Simulation summary

InGaTeS5 (P1)
functional: PET-OMAD-S (machine-learned potential)
cell volume: 215.6 Å³
number of formula units Z: 1